Computed values

Compound & Symmetry & Method & Remark & Result \\
\hline
ZrIrPt2 & P4/mmm & r2SCAN & - & unit cell volume 63.76 Å³; number of atoms in the cell 4 \\
fcc Ti & - & MS2 & - & unit cell volume (4 atoms) 68.24 Å³; volume per atom 17.06 Å³ \\
Pb2BiAuS4 & Cm & rev-vdW-DF2 & - & unit cell volume (Z = 2) 417.9 Å³ \\
ZrPdSi & P-62m & PBEsol & - & unit cell volume 145.2 Å³; number of atoms in the cell 9; volume per atom 16.14 Å³ \\
tetradymite-type Sb2SeTe2 & R-3m & PET-OMAD-S+D3(BJ) (machine-learned potential) & - & unit cell volume (hexagonal axes) 420.1 Å³; number of atoms in the cell 15 \\
HgAsP & R3m & r2SCAN+rVV10 & - & unit cell volume (hexagonal axes, Z = 3) 223.0 Å³; volume per atom 24.78 Å³ \\
ZrCu3 & P63/mmc & r2SCAN-L & - & unit cell volume (8 atoms) 117.6 Å³ \\
Cs3Li2SnI9 & P-3m1 & r2SCAN+rVV10 & - & unit cell volume (Z = 1) 616.4 Å³ \\
ZnInAsSe & R3m & r2SCAN-L & - & unit cell volume (hexagonal axes, Z = 3) 312.6 Å³ \\
ThOS & P4/nmm & B3LYP & - & unit cell volume (Z = 2) 110.0 Å³; volume per atom 18.34 Å³ \\
beta′-Mg9Si5 & - & r2SCANh & - & unit cell volume 541.2 Å³; number of formula units Z 2; volume per atom 19.33 Å³ \\
Cd2SnSe3S & P1 & PET-OMAD-S (machine-learned potential) & - & unit cell volume (Z = 1) 188.8 Å³ \\
CsZrVF7 & Cmcm & r2SCAN & - & unit cell volume (Z = 4) 626.4 Å³; volume per atom 15.66 Å³ \\
CdBeZn2O4 & I-42m & HSE06 & - & unit cell volume (Z = 2) 178.5 Å³ \\
Mg6MnO8 & Fm-3m & r2SCAN+U & - & unit cell volume (60 atoms) 585.6 Å³ \\
CrRh & R-3m & MACE-MPA-0 (machine-learned potential) & not the ground state & unit cell volume (hexagonal axes) 79.46 Å³; number of formula units Z 3 \\
BeAg2PbS4 & I-42m & PBEsol & - & unit cell volume 339.9 Å³; number of formula units Z 2 \\
TaW2 & P-3m1 & PET-OMat-S (machine-learned potential) & - & unit cell volume 50.25 Å³; number of formula units Z 1; volume per atom 16.75 Å³ \\
Ge2Sb2Se5 & Cm & PET-OMat-S (machine-learned potential) & - & unit cell volume (Z = 2) 490.6 Å³ \\
MgGe3S2Se2 & R-3m & r2SCAN+SOC & - & unit cell volume (hexagonal axes, 24 atoms) 495.3 Å³; volume per atom 20.64 Å³ \\
LiSr4(PO4)3 & I-42d & r2SCAN & - & unit cell volume 1116 Å³; number of atoms in the cell 80 \\
Zn2CdHgSe4 & I-42m & PBEsol & - & unit cell volume (16 atoms) 404.2 Å³ \\
Hg2Zn3CdS2Se4 & P1 & PBEsol & doubtful: it relaxed to a cell whose proportions differ from the given one's by over 8% & unit cell volume (Z = 1) 289.1 Å³; volume per atom 24.10 Å³ \\
In3BP3Sb & Amm2 & PET-OMat-S (machine-learned potential) & - & unit cell volume (16 atoms) 388.9 Å³ \\